crystal; symmetry; theory; cell volume V (Z = 4) [Å³]
orthorhombic ZnIn2Se4; Aem2; DFT-PBE; 799.6